CaSe7O15 (#6) by r2SCAN+rVV10 => density 4.21 g/cm³, cohesive energy 3.76 eV/atom
Cu2Si2O5 (P-1) by r2SCAN => density 3.28 g/cm³, energy above competing phases 97 meV/atom, cohesive energy 5.57 eV/atom
Be2ThCaSi2 (#51), spin polarization neglected by r2SCAN => density 5.04 g/cm³, cohesive energy 4.67 eV/atom, states at Fermi level 0.422 per eV per atom
YO2H (#29) by r2SCAN+rVV10 => density 4.77 g/cm³, energy above competing phases 15 meV/atom, cohesive energy 5.99 eV/atom
CdY5As4 (#87) by r2SCAN => density 5.60 g/cm³, energy above competing phases 131 meV/atom, cohesive energy 4.72 eV/atom, states at Fermi level 0.58 per eV per atom
AuTlI2 (#121) by r2SCAN+rVV10 => density 7.49 g/cm³, cohesive energy 2.63 eV/atom
Be2Ni2La (#139) by r2SCAN => density 6.27 g/cm³, cohesive energy 4.32 eV/atom, states at Fermi level 0.556 per eV per atom
RbCs3S (#221) by r2SCAN+rVV10 => density 2.54 g/cm³, energy above competing phases 138 meV/atom, cohesive energy 1.88 eV/atom, states at Fermi level 0.19 per eV per atom
Au3Er11 (#11) by r2SCAN => density 10.60 g/cm³, states at Fermi level 0.90 per eV per atom
BOCl (Pca21), no spin by r2SCAN+rVV10 => density 2.76 g/cm³, cohesive energy 5.36 eV/atom
GaCuPr (#44) by r2SCAN => density 7.31 g/cm³, energy above competing phases -1 meV/atom, states at Fermi level 0.55 per eV per atom
Mg2Ga (P-62c) by r2SCAN => density 3.33 g/cm³, energy above competing phases -4 meV/atom, cohesive energy 2.24 eV/atom, states at Fermi level 0.31 per eV per atom [measured: density = 3.25 g/cm³ (single crystal, X-ray density)]
Ni2P (#62) by PBEsol => density 7.58 g/cm³, states at Fermi level 0.71 per eV per atom [measured: Ni2P (P-62m): density = 7.2 g/cm³ (pycnometry)]
SnPO4 (C2) by r2SCAN+rVV10 => density 4.33 g/cm³, energy above competing phases 37 meV/atom, cohesive energy 5.22 eV/atom
Ni2Re3W2Ta2 (#139) by r2SCAN => density 17.64 g/cm³, cohesive energy 7.27 eV/atom, states at Fermi level 0.51 per eV per atom
PtRh2 (#12) by PBEsol => density 15.84 g/cm³, states at Fermi level 1.52 per eV per atom
Al8Cu9Y2 (#166) by PBE => density 5.59 g/cm³, energy above competing phases 29 meV/atom, cohesive energy 3.91 eV/atom, states at Fermi level 0.39 per eV per atom
Ba2(BH4)As (R3m) by r2SCAN+D3 => density 4.00 g/cm³, energy above competing phases -42 meV/atom
Tl2Te (#164) by r2SCAN+rVV10 => density 8.60 g/cm³, cohesive energy 2.72 eV/atom [measured: Tl2Te (C2/c): cohesive energy = 2.22 eV per atom (heats of formation)]
VBaCs2I6 (#159) by PBE => density 3.92 g/cm³, energy above competing phases 47 meV/atom, cohesive energy 2.94 eV/atom
CsCl-type RhIn by PBEsol => density 11.15 g/cm³, mean distance to the nearest neighbour 2.762 Å, lattice constant a 3.189 Å, mean distance from the In site to its 8 nearest neighbours 2.762 Å [measured: a = 3.2 Å (CsCl type (B2))]
IrAu3Zn5 (I4mm) by r2SCAN => density 13.72 g/cm³, cohesive energy 2.97 eV/atom, states at Fermi level 0.24 per eV per atom
Nb2O3BrCl3 (#33), spin polarization neglected by r2SCAN => density 3.21 g/cm³, cohesive energy 5.07 eV/atom
ZnNi (#141) by r2SCAN => density 8.84 g/cm³, energy above competing phases 95 meV/atom, cohesive energy 3.22 eV/atom, states at Fermi level 0.51 per eV per atom
CuGe4P3 (Pmm2) by r2SCAN => density 4.63 g/cm³, energy above competing phases 15 meV/atom, cohesive energy 3.79 eV/atom, states at Fermi level 0.04 per eV per atom
AlHF2 (#46) by r2SCAN => density 2.56 g/cm³, energy above competing phases 40 meV/atom, cohesive energy 4.48 eV/atom
BaHF (#216) by vdW-DF-cx => density 4.39 g/cm³, energy above competing phases 34 meV/atom
cubic perovskite CaCsF3 by r2SCAN => density 4.15 g/cm³, energy above competing phases -11 meV/atom, cohesive energy 4.82 eV/atom
Mg2BaF6 (#225) by r2SCAN => density 3.98 g/cm³, energy above competing phases 33 meV/atom, cohesive energy 5.12 eV/atom
In3AuCu2Hf3 (#119) by r2SCAN => density 10.87 g/cm³, cohesive energy 4.48 eV/atom, states at Fermi level 0.05 per eV per atom
TaNaO2 (#160) by r2SCAN => density 8.96 g/cm³, energy above competing phases 45 meV/atom, cohesive energy 6.09 eV/atom
Ca2Pt2Ge (C2/c) by r2SCAN => density 8.57 g/cm³, cohesive energy 4.91 eV/atom, states at Fermi level 0.46 per eV per atom